r2SCAN meta-GGA run on ZrNi2Al5 (space group I4/mmm) finished: cell volume V = 231.4 Å³, number of formula units Z = 2
HISS run on AgHg2AlSe2S2 (space group Cm) finished: unit cell volume (16 atoms) = 403.9 Å³